Computed values

[DFT (r2SCAN)] MgTi4C2N3 (R-3m): volume of the unit cell (hexagonal axes, 30 atoms) = 295.8 Å³, volume per atom = 9.860 Å³
[SevenNet-0 (machine-learned potential)] CaHf2Ir2 (Fmmm): unit-cell volume (20 atoms) = 442.6 Å³, volume per atom = 22.13 Å³
[DFT (r2SCAN)] TlCuZr2Se4 (R3m): volume of the unit cell (hexagonal axes) = 575.3 Å³, number of formula units Z = 3
[DFT (r2SCAN)] strontium monoaluminate (Ama2): unit cell volume (28 atoms) = 385.6 Å³
[r2SCANh] LuInTeO6 (P321): unit cell volume (Z = 3) = 341.6 Å³
[HISS] Li3Tl (Fm-3m): conventional cell volume (Z = 4) = 297.6 Å³, volume per atom = 18.60 Å³
[PET-OMat-S (machine-learned potential)] Ni3Pb (Pm-3m): unit-cell volume (Z = 1) = 54.95 Å³, volume per atom = 13.74 Å³
[DFT (PBE)] potassium trifluoroberyllate (P212121): cell volume = 314.4 Å³, number of formula units Z = 4
[DFT (r2SCAN)] Cd3S2Se (Cm): unit cell volume = 638.0 Å³, number of formula units Z = 4
[DFT (r2SCAN)] Fe3Ni3Pt2 (Fmmm): unit-cell volume = 398.4 Å³, number of atoms in the cell = 32
[rev-vdW-DF2] GeBiTe3 (P21/m): volume of the unit cell = 311.1 Å³, number of atoms in the cell = 10
[DFT (r2SCAN)] Lu2Fe24C (P4/mmm): unit-cell volume = 341.3 Å³, number of atoms in the cell = 27